{"formula": "MgAg (110) on top of hexagonal Si3N4 (10-10)", "xc": "r2SCAN+rVV10", "remark": "this method failed a lab check: work of separation", "work of separation W_sep [J/m^2]": 1.99}
{"formula": "P63/mmc Zr3Al3C5(0001) on P63mc ZnO(11-20), fit 3", "xc": "r2SCAN+rVV10", "remark": "this method failed a lab check: work of separation", "work of separation W_sep [J/m^2]": 2.77}
{"formula": "Rh (001)/rock salt-structured NbN (001) interface", "xc": "r2SCAN+rVV10", "work of separation W_sep [J/m^2]": 3.77, "W_adh (upper limit 2 × metal surface energy) [J/m^2]": 3.77, "equilibrium contact angle [°]": 76.9, "equilibrium interfacial distance d0 [Å]": 2.00}
{"formula": "Bi (0001) on top of RbLuO2 (10-14)", "xc": "r2SCAN+rVV10", "remark": "this method failed a lab check: work of separation", "work of separation W_sep [J/m^2]": 0.344}
{"formula": "Os (0001)/rock salt-structured KBr (110) interface", "xc": "r2SCAN+rVV10", "remark": "this method failed a lab check: a work of adhesion's change between two substrates", "work of separation W_sep [J/m^2]": 0.570, "W_adh (upper limit 2 × metal surface energy) [J/m^2]": 0.567, "equilibrium contact angle [°]": 148}
{"formula": "TmAu (111) on top of RbH (100)", "xc": "r2SCAN+rVV10", "remark": "this method failed a lab check: work of separation", "work of separation W_sep [J/m^2]": 0.80}
{"formula": "Bi3Se4 (0001) on top of AgGaTe2 (101)", "xc": "r2SCAN+rVV10", "remark": "this method failed a lab check: work of separation", "work of separation W_sep [J/m^2]": 0.226}
{"formula": "Ag (001)/CrB-structured TaB (111) interface", "xc": "r2SCAN+rVV10", "work of separation W_sep [J/m^2]": 2.66, "W_adh (upper limit 2 × metal surface energy) [J/m^2]": 2.59, "equilibrium contact angle [°]": 0, "equilibrium interfacial distance d0 [Å]": 2.02}